Task: estimate the PBEsol result for Mg₂LaNbO₆ (magnesium lanthanum niobium oxide) (R3, #146).
Answer: static dielectric constant 20.2